Computed values

Crystal & Space group & Functional & Result \\
\hline
zincblende scandium nitride & F-43m & optB86b-vdW & unit cell volume 115.5 Å³; number of formula units Z 4 \\
V3W5 & Im-3m & DFT (PBEsol) & unit cell volume (16 atoms) 233.5 Å³ \\
S12A7 & P1 & PBE0 & volume of the conventional unit cell (Z = 1) 939.9 Å³ \\
In2Ni2Sr & I4/mmm & HSEsol & unit cell volume (10 atoms) 202.0 Å³ \\
Br3Mg2PSn & P-3m1 & r²SCAN+rVV10 & unit cell volume 1753 Å³; number of formula units Z 10 \\
Al4As4GaInP2 & Cm & DFT (PBEsol) & volume of the unit cell 545.7 Å³; number of formula units Z 2; volume per atom 22.74 Å³ \\
Sb4SnTe & P2/m & r²SCAN+rVV10 & volume of the unit cell 176.3 Å³; number of atoms in the cell 6 \\
BaRuFeSe6 & P312 & DFT-LDA & unit-cell volume 218.9 Å³; number of formula units Z 1 \\
antiperovskite OSnSr3 & Pm-3m & MACE-MPA-0 (machine-learned potential) & volume of the unit cell 137.4 Å³; number of formula units Z 1 \\
CaO3Sn2 & Pnma & rVV10 & conventional cell volume (Z = 4) 451.0 Å³ \\
Hg4Ti4Zn3 & I4/mmm & r2SCAN meta-GGA & volume of the unit cell 404.8 Å³; number of atoms in the cell 22 \\
LiNaPRb & R3m & mBEEF & unit cell volume (hexagonal axes, 12 atoms) 337.3 Å³ \\
In4NPSb2 & R3m & DFT (PBE) & unit cell volume (hexagonal axes) 693.2 Å³; number of atoms in the cell 24 \\
TaTiW2 & P-3m1 & DFT (PBEsol) & unit cell volume (Z = 3) 193.3 Å³; volume per atom 16.11 Å³ \\
Au4BaMg6 & P-6m2 & DFT (PBEsol) & unit cell volume 233.5 Å³; number of formula units Z 1 \\
magnesium indium selenide & I-4 & HSE06 hybrid DFT & unit cell volume 406.3 Å³; number of atoms in the cell 14 \\
sodium zinc arsenate & I-4 & SevenNet-l3i5 (machine-learned potential) & unit cell volume (Z = 2) 213.4 Å³ \\
Ag3CoCu2 & C2/m & DFT (PBEsol) & unit cell volume (Z = 2) 167.3 Å³; volume per atom 13.95 Å³ \\
As3PSc8Se3 & R-3m & r2SCAN meta-GGA & cell volume V (hexagonal axes) 956.2 Å³; number of formula units Z 3 \\
Mg5S4SeTeZn & Pm & DFT (PBEsol) & unit-cell volume (Z = 1) 288.2 Å³ \\
Cu48MnSn15 & Fmm2 & r2SCAN meta-GGA & unit-cell volume (256 atoms) 3571 Å³ \\
MgZrN2 & I41/amd & DFT (PBEsol) & cell volume V 180.5 Å³; number of atoms in the cell 16 \\
CuIrLa & Imma & r2SCAN meta-GGA & volume of the unit cell 220.1 Å³; number of formula units Z 4 \\
Cd2CuMg & Fmmm & DFT (PBEsol) & unit cell volume (Z = 4) 279.8 Å³ \\
GeI6Sr2 & R-3m & optB88-vdW & unit-cell volume (hexagonal axes) 1099 Å³; number of atoms in the cell 27; volume per atom 40.70 Å³ \\
palmierite-type Ba3Nb2O8 & - & SevenNet-0 (machine-learned potential) & cell volume (hexagonal axes) 711.4 Å³; number of formula units Z 3 \\
Ga2N4SiZn & I-4 & HSE06 hybrid DFT & conventional cell volume (Z = 2) 172.5 Å³ \\
HfO8TiZr2 & I-42m & DFT (PBE) & conventional cell volume 269.4 Å³; number of formula units Z 2; volume per atom 11.22 Å³ \\
AgAl4IrSc2 & Pm & r2SCAN meta-GGA & conventional cell volume (Z = 1) 140.2 Å³; volume per atom 17.53 Å³ \\
SrPb2 & P-3m1 & PET-OMAD-S (machine-learned potential) & volume of the unit cell 101.4 Å³; number of atoms in the cell 3; volume per atom 33.80 Å³ \\
Co3In2Pd2 & C2/m & MACE-MPA-0 (machine-learned potential) & unit-cell volume 210.6 Å³; number of atoms in the cell 14 \\
Bi2SbTe3 & P-3m1 & DFT-LDA & conventional cell volume (Z = 1) 184.5 Å³ \\